Y2AgAl [P4/mmm]
functional: r²SCAN
volume-normalized absorption cross section of a small nanosphere in water (400–700 nm): 19 μm²/μm³
volume-normalized absorption cross section of a small nanosphere in water (700–1350 nm): 6.6 μm²/μm³

Al2BPAs2 [P3m1]
functional: PET-MAD-S 1.6 (machine-learned potential)
lowest zone-center optical phonon frequency (negative if imaginary): 72.46 cm⁻¹
average κL at 300 K: 18.44 W/(m K)
lattice thermal conductivity perpendicular to the c axis at 300 K: 16.80 W/(m K)
c-axis phonon thermal conductivity κph at T = 300 K: 21.73 W/(m K)
average lattice thermal conductivity of the isotopically pure crystal at 300 K: 18.46 W/(m K)

GeTe2 [I-42d]
functional: HSE
calculated minimum vertical gap between the valence and conduction bands: 1.59 eV

Na2Mg(CO3)2 [R-3]
functional: HSE
calculated band gap: 6.53 eV

double perovskite La2MgTiO6, p-type carriers
functional: HSE06+SOC
S at carrier concentration 1e+18 cm⁻³ and T = 600 K: 771 μV/K
S at carrier concentration 1e+19 cm⁻³ and T = 600 K: 573 μV/K
S at carrier concentration 1e+20 cm⁻³ and T = 600 K: 378 μV/K
S at carrier concentration 1e+21 cm⁻³ and T = 600 K: 199 μV/K

Tl2Au2P2Se6 [C2/m]
functional: HSE06+SOC
Seebeck coefficient at zero doping and 900 K with 1/τ(E) ∝ DOS(E): -772 μV/K

CaTi2SnO6 [Amm2], at a temperature of 300 K
functional: r²SCAN
a-axis lattice thermal conductivity of a single 100 nm grain: 5.4 W/(m K)
lattice thermal conductivity along the b axis within a single 100 nm grain: 4.0 W/(m K)
c-axis lattice thermal conductivity of a single 100 nm grain: 2.4 W/(m K)

amorphous Al0.8B0.2O0.33N0.78 deposited on GaN
functional: r²SCAN
remark: a learned potential made the glass
gate insulator density ρ_ins: 2.72 g/cm^3
electronic dielectric constant of the gate insulator: 3.56